DFT results

## Ba$_3$Cu$_2$O$_5$ [Immm]
r2SCAN meta-GGA results
mean on site force constant (Ba): 111 N/m
mean on site force constant (Cu): 182 N/m
mean on site force constant (O): 103 N/m

## CaSc$_2$MoO$_6$ [P1]
r2SCAN+U results
mean on site force constant (Ca): 155 N/m
mean on site force constant (Sc): 248 N/m
mean on site force constant (Mo): 406 N/m
mean on site force constant (O): 186 N/m